Al₂CoIr₂NiZr₂ (P-4m2, no. 115); r2SCAN; minimum Co–Al interatomic distance: 2.69 Å; minimum Ir–Al interatomic distance: 2.69 Å; minimum Zr–Ir interatomic distance: 2.69 Å; minimum Zr–Ni interatomic distance: 2.69 Å
La2Sn3 (P-1); r2SCAN; NN Sn–Sn separation: 2.91 Å; minimum La–Sn interatomic distance: 3.19 Å
Sn₃Sr₂Zn₅ (Ibam, no. 72); r2SCAN; NN Zn–Zn separation: 2.59 Å; minimum Zn–Sn interatomic distance: 2.66 Å; minimum Sr–Zn interatomic distance: 3.34 Å
Cu3POSe3 (Cm); r2SCAN; minimum P–O interatomic distance: 1.53 Å; minimum Cu–O interatomic distance: 2.19 Å; minimum P–Se interatomic distance: 2.28 Å; minimum Cu–Se interatomic distance: 2.32 Å
AlNa₃O₃ (P2₁/c, no. 14); r2SCAN; minimum Al–O interatomic distance: 1.72 Å; minimum Na–O interatomic distance: 2.21 Å
Br₂ILaNPu (C2/m, no. 12); r2SCAN+rVV10; minimum Pu–N interatomic distance: 2.25 Å; minimum La–N interatomic distance: 2.49 Å; minimum Pu–Br interatomic distance: 2.98 Å; minimum La–I interatomic distance: 3.34 Å
AsSSn₄Te₂ (P2/m, no. 10); r2SCAN+rVV10; minimum Sn–As interatomic distance: 2.89 Å; minimum Sn–S interatomic distance: 2.91 Å; minimum Sn–Te interatomic distance: 3.12 Å
La₆SSb₂Se₃ (C2/m, no. 12); r2SCAN+rVV10; minimum La–S interatomic distance: 2.98 Å; minimum La–Se interatomic distance: 3.04 Å; minimum La–Sb interatomic distance: 3.15 Å